## Cu<sub>2</sub>Zr<sub>4</sub>S in C2/m
DFT (r2SCAN) results
energy above hull: 35 meV/atom
cohesive energy: 5.39 eV/atom
states at Fermi level: 0.81 per eV per atom
unenhanced Sommerfeld coefficient: 13.30 mJ/(mol K²)
density: 6.59 g/cm³

## MoNbMg<sub>2</sub>O<sub>6</sub> in R3
r2SCAN+U results
vibrational entropy (50 K): 5 J/(mol K)
vibrational entropy (100 K): 29 J/(mol K)
vibrational entropy (200 K): 100 J/(mol K)
vibrational entropy (298 K): 167 J/(mol K)
vibrational entropy (600 K): 316 J/(mol K)
vibrational entropy (1000 K): 437 J/(mol K)

## PtPd<sub>12</sub>Fe<sub>3</sub> in P4/mmm
DFT (r2SCAN) results
energy above hull: 24 meV/atom
cohesive energy: 4.44 eV/atom
states at Fermi level: 0.75 per eV per atom
unenhanced Sommerfeld coefficient: 28.2 mJ/(mol K²)
density: 11.7 g/cm³
formation energy with spin-orbit coupling: -0.128 eV/atom

## PdSeO3 in C2/m
r2SCAN+rVV10 results
vibrational entropy (50 K): 13.0 J/(mol K)
vibrational entropy (100 K): 35.0 J/(mol K)
vibrational entropy (200 K): 76.5 J/(mol K)
vibrational entropy (298 K): 111.0 J/(mol K)
vibrational entropy (600 K): 184.5 J/(mol K)
vibrational entropy (1000 K): 245.0 J/(mol K)

## Al<sub>12</sub>ZnY<sub>4</sub> in Im-3m
DFT (r2SCAN) results
energy above hull: 56 meV/atom
cohesive energy: 3.99 eV/atom
states at Fermi level: 0.38 per eV per atom
unenhanced Sommerfeld coefficient: 15.3 mJ/(mol K²)
density: 3.80 g/cm³

## cadmium oxide (CdO) in P6<sub>3</sub>/mmc
DFT (PBEsol) results
lowest optical phonon at the zone centre (negative if imaginary): 91.36 cm⁻¹
mean linear thermal expansion coefficient at 300 K: 8.790 10⁻⁶/K
mean Grüneisen parameter at 300 K: 1.302
heat capacity at constant pressure at 300 K: 44.18 J/(mol K)
entropy at 298.15 K: 56.92 J/(mol K)
measured: CdO (Fm-3m): heat capacity = 43.43 J/(mol K); CdO (NaCl type, Fm-3m): linear thermal expansion coefficient = 13.2 10⁻⁶/K (mean coefficient on heating, labelled alpha-1000); CdO (rock-salt): standard entropy = 54.8 J/(mol K) (298 K)

## chalcopyrite cadmium silicon arsenide (CdSiAs2)
r2SCAN, quasi-harmonic to first order, at constant pressure, with the electrons' part, if any results
heat capacity at constant pressure at 300 K by r2SCAN: 91.2 J/(mol K)

## Ag<sub>3</sub>Mg<sub>2</sub>Y<sub>3</sub> in Immm
DFT (r2SCAN) results
energy above hull: 70 meV/atom
cohesive energy: 3.27 eV/atom
states at Fermi level: 0.52 per eV per atom
unenhanced Sommerfeld coefficient: 9.76 mJ/(mol K²)
density: 5.60 g/cm³

## CaAlGe in P63/mmc
DFT (r2SCAN) results
energy above hull: 17 meV/atom
cohesive energy: 3.73 eV/atom
states at Fermi level: 0.20 per eV per atom
unenhanced Sommerfeld coefficient: 1.41 mJ/(mol K²)
density: 3.44 g/cm³

## AgMg(CO3)2 in P-1
DFT (r2SCAN) results
isochoric heat capacity (50 K): 23 J/(mol K)
isochoric heat capacity (100 K): 68 J/(mol K)
isochoric heat capacity (200 K): 124 J/(mol K)
isochoric heat capacity (298 K): 155 J/(mol K)
isochoric heat capacity (600 K): 206 J/(mol K)
isochoric heat capacity (1000 K): 230 J/(mol K)

## Na2ZnCl4 in Pnma
DFT (r2SCAN) results
isochoric heat capacity (50 K): 62.3 J/(mol K)
isochoric heat capacity (100 K): 117.6 J/(mol K)
isochoric heat capacity (200 K): 155.4 J/(mol K)
isochoric heat capacity (298 K): 165.2 J/(mol K)
isochoric heat capacity (600 K): 172.2 J/(mol K)
isochoric heat capacity (1000 K): 173.6 J/(mol K)

## Sn<sub>3</sub>Ba<sub>4</sub>O<sub>10</sub> in I4/mmm
DFT (r2SCAN) results
vibrational entropy (50 K): 32 J/(mol K)
vibrational entropy (100 K): 122 J/(mol K)
vibrational entropy (200 K): 292 J/(mol K)
vibrational entropy (298 K): 425 J/(mol K)
vibrational entropy (600 K): 692 J/(mol K)
vibrational entropy (1000 K): 901 J/(mol K)